[r2SCAN+rVV10] C14H10Br2N2 (P21/c): magnitude of C_Q(Br) = 546 MHz, highest ν_NQR(Br) = 273 MHz